HSE06+BSE gives HfO2 in C2/m an electron–hole binding energy of the lowest direct excitonic state of 1.023 eV, an excitation energy of the lowest-lying bright excitonic state of 5.545 eV and a BSE refractive index at 589 nm of 1.992. Experiment gives HfO2 (phase not stated) a refractive index of 1.95 (infrared).
HSE06+BSE gives K2HfF4BrCl in Cm (at a pressure of 1.5 GPa) an electron–hole binding energy of the lowest direct excitonic state of 2.108 eV, an excitation energy of the lowest-lying bright excitonic state of 4.896 eV and a BSE refractive index at 589 nm of 1.735.
HSE06+BSE gives monoclinic AlNbO4 an electron–hole binding energy of the lowest direct excitonic state of 1.105 eV, an excitation energy of the lowest-lying bright excitonic state of 4.551 eV and a BSE refractive index at 589 nm of 2.074.
HSE06+BSE gives Ba3HfZrTiO9 in P3m1 (biaxial ε∥ = -1%, (0001) plane) an electron–hole binding energy of the lowest direct excitonic state of 0.728 eV, an excitation energy of the lowest-lying bright excitonic state of 3.886 eV and a BSE refractive index at 589 nm of 2.229.
HSE06+BSE gives SrHOF in P6_3mc an electron–hole binding energy of the lowest direct excitonic state of 1.216 eV, an excitation energy of the lowest-lying bright excitonic state of 5.387 eV and a BSE refractive index at 589 nm of 1.642.
HSE06+BSE predicts that LiSc2NbO6 in R3 (biaxial ε∥ = +3%, (0001) plane) has an electron–hole binding energy of the lowest direct excitonic state of 1.086 eV, an excitation energy of the lowest-lying bright excitonic state of 4.534 eV and a BSE refractive index at 589 nm of 2.200.
HSE06+BSE predicts that BaB2GeO6 in R-3 ([0001] axis strained uniaxially by +1.5%) has an electron–hole binding energy of the lowest direct excitonic state of 1.093 eV, an excitation energy of the lowest-lying bright excitonic state of 5.669 eV and a BSE refractive index at 589 nm of 1.858.
HSE06+BSE predicts that MgSeO4 in Cmcm (lattice parameters set to MgMoO4 values) has an electron–hole binding energy of the lowest direct excitonic state of 1.801 eV and a BSE refractive index at 589 nm of 1.733.